Simulation summary

La2Sc2Bi2P in I4/mmm | r²SCAN+rVV10 | bulk resistivity times mean free path along the axis where the product is largest 29.1 ×10⁻¹⁶ Ω m²
NpFeCoP2 in I-4m2 | DFT-r2SCAN | bulk resistivity times mean free path along the axis where the product is largest 37.1 ×10⁻¹⁶ Ω m²
Ag₄ZnIn in C2/m, No. 12 | DFT-r2SCAN | bulk resistivity times mean free path along the axis where the product is largest 13.9 ×10⁻¹⁶ Ω m²
ErCuIn in P-62m | DFT-r2SCAN | bulk resistivity times mean free path along the axis where the product is largest 40.4 ×10⁻¹⁶ Ω m²
HfZrCuZn in P4mm, No. 99 | DFT-r2SCAN | bulk resistivity times mean free path along the axis where the product is largest 21.4 ×10⁻¹⁶ Ω m² | current spin polarisation P -14 %
Mn₂CoPt₈ in C2/m, No. 12 | DFT-r2SCAN | bulk resistivity times mean free path along the axis where the product is largest 19.9 ×10⁻¹⁶ Ω m² | current spin polarisation P 5 %
SrAu5In in I-4m2 | DFT-r2SCAN | bulk resistivity times mean free path along the axis where the product is largest 23.3 ×10⁻¹⁶ Ω m²
ScZr3Ni2 in Pmc21 | DFT-r2SCAN | bulk resistivity times mean free path along the axis where the product is largest 30.8 ×10⁻¹⁶ Ω m²